Simulation summary

## amorphous Al38Si28Sr20Hf14 oxynitride with 22% N
r2SCAN with HSE06's shift results
remark: a learned potential made the glass
calculated optical band gap (Tauc): 4.602 eV
n(633 nm): 1.788

## orthorhombic Fe4 O5 (No. 63)
LAK results
Fe spin moment: 3.77 μ_B
O spin moment: 0.21 μ_B

## monoclinic Ag3 Ga4 Mg2 (No. 12)
r2SCAN results
ħω_p (intraband, unscreened): 6.72 eV
minimum unscreened ħω_p over polarizations: 5.77 eV
lowest plasmon energy: 12.62 eV
plasmonic figure of merit −ε′/ε″ at 633 nm: 1.2
opaque-surface solar absorptance α_sol: 20 %
luminous transmittance of a 10 nm thick film: 18 %

## tetragonal B1 H4 Tl1 (No. 137)
r2SCAN0 results
calculated direct band gap: 5.46 eV
calculated band-gap energy (incl. SOC): 5.16 eV
density: 4.65 g/cm^3
energy relative to competing phases: 2 meV/atom

## SrNi2B2N (I4/mmm)
MS2 results
density of states N(E) averaged over approximately EF ± 0.2 eV: 0.429 states/eV per atom

## trigonal Ag1 F6 Ir1 Mg1 (No. 163)
r2SCAN results
density of states effective mass for electrons: 0.60 m_0
effective conduction band density of states (300 K): 1.2e+19 cm⁻³
splitting between the lowest and second-lowest conduction bands: 0.42 eV
mh: 6.8 m_0
valence band DOS mass: 11 m_0
VB effective density of states at 300 K: 9.1e+20 cm⁻³

## rock salt CdS (No. 225), sulfur monovacancy
HSE06 results
remark: further charges may be stable
transition level ε(2+/1+) measured from the VBM: 1.22 eV
transition level ε(2+/1+) measured down from the CBM: 0.01 eV
transition level ε(1+/0) measured from the VBM: 1.24 eV
transition level ε(1+/0) measured down from the CBM: 0.00 eV

## D019 WCo3, aluminum-on-cobalt substitution, 1 in 18
PBEsol+DMFT results
largest paramagnetic-state d-shell local moment at long times: 0.246 μ_B
largest instantaneous d-shell moment m_inst: 1.471 μ_B

## amorphous 65Ta2O5-35Sc2O3 (mol%)
r2SCAN+rVV10 results
remark: a learned potential made the glass
average BEC of O: -2.48 e
average BEC of Sc: 4.02 e
average BEC of Ta: 6.05 e

## triclinic Cr7 Mn16 O32 Pd1 (No. 1)
HSE06 results
calculated E_gap: 2.23 eV

## orthorhombic Fe1 Ni4 Pt1 (No. 65)
r2SCAN results
mean Bader charge on iron atoms: 0.74 e
mean Bader charge on nickel atoms: 0.03 e
mean Bader charge on platinum atoms: -0.88 e

## orthorhombic Ba2 Bi6 O27 Sr1 Ta6 (No. 71)
r2SCAN results
Sr quadrupolar coupling constant CQ (absolute value): 15.0 MHz
highest zero-field quadrupole resonance frequency of the Sr nuclei: 2.43 MHz